First-principles data

Na2CN2 (space group C2/m)
functional: DFT-r2SCAN
unit cell volume (Z = 2): 127.7 Å³

MgZnS<sub>2</sub> (space group Cm)
functional: DFT-r2SCAN
unit cell volume: 505.7 Å³
number of formula units Z: 6